Simulation summary

At the r2SCAN level, a substitutionally disordered alloy of CoAl0.733Zr0.267 in Pm-3m, No. 221 shows a ΔE_mix of 55.6 meV atom⁻¹, an enthalpic interaction parameter of 0.568 eV per shared site, a density of 6.69 g/cm³ and a relative excess volume V^E/V_Vegard of 1.2 %. According to r2SCAN+U, a substitutionally disordered alloy of Ni0.75Mn0.25TiO3 in R-3, No. 148 has a ΔE_mix of 4.3 meV atom⁻¹, an enthalpic interaction parameter of 0.116 eV per shared site, a density of 4.95 g/cm³ and a relative excess volume V^E/V_Vegard of 0.0 %. At the r2SCAN level, a random alloy of AgAl0.625Ga0.375Se2 in I-42d shows a ΔE_mix of 0.8 meV atom⁻¹, an enthalpic interaction parameter of 0.013 eV per shared site, a density of 5.19 g/cm³ and a relative excess volume V^E/V_Vegard of 0.0 %. According to r2SCAN+rVV10, a substitutionally disordered alloy of Cu0.1Ag0.9GaTe2 in I-42d, No. 122 has a ΔE_mix of 2.5 meV atom⁻¹, an enthalpic interaction parameter of 0.111 eV per shared site, a density of 5.97 g/cm³ and a relative excess volume V^E/V_Vegard of 0.0 %.